Formula, Symmetry, Theory, Remark, Result
orthorhombic MgCaBaAs₂, No. 36, r2SCAN with spin–orbit coupling, "The undoped crystal's own electrons and holes change the coefficient by 10 μV/K or more up to 10¹⁸ per cm³ at 900 K, and the second set's often at heavier doping and lower temperature too. Those values hang on the gap, and on giving electrons and holes the same relaxation time. r2SCAN usually makes a gap too narrow. HSE06 gives these bands a gap of 1.19 eV", intrinsic electron or hole concentration at 600 K 2.6e+15 cm⁻³; intrinsic electron or hole concentration at 900 K 1.3e+17 cm⁻³
half-Heusler BiRhTi, -, r2SCAN with spin–orbit coupling, "The undoped crystal's own electrons and holes change the coefficient by 10 μV/K or more up to 10¹⁹ per cm³ at 900 K, and the second set's often at heavier doping and lower temperature too. Those values hang on the gap, and on giving electrons and holes the same relaxation time", intrinsic electron or hole concentration at 600 K 9.1e+16 cm⁻³; intrinsic electron or hole concentration at 900 K 3.5e+18 cm⁻³
monoclinic Sb₂AsS₂, No. 12, r2SCAN with spin–orbit coupling, "The undoped crystal's own electrons and holes change the coefficient by 10 μV/K or more up to 10¹⁸ per cm³ at 600 K and up to 10¹⁹ at 900 K, and the second set's often at heavier doping and lower temperature too. Those values, of which some even have their sign reversed, hang on the gap, and on giving electrons and holes the same relaxation time. r2SCAN usually makes a gap too narrow. HSE06 gives these bands a gap of 0.59 eV", intrinsic electron or hole concentration at room temperature 9.1e+15 cm⁻³; intrinsic electron or hole concentration at 600 K 7.5e+17 cm⁻³; intrinsic electron or hole concentration at 900 K 4.7e+18 cm⁻³